At the r²SCAN+rVV10 with HSE06 band edges level, rhombohedral TlBiTe2(10-14)/tetragonal SnO2(100) shows a conduction offset (film less substrate) of 0.08 eV.

According to r²SCAN+rVV10, cubic GaP(110)/tetragonal CuGaSe2(110) (remark: this method missed its lab check) has a conduction offset (film less substrate) of 0.70 eV.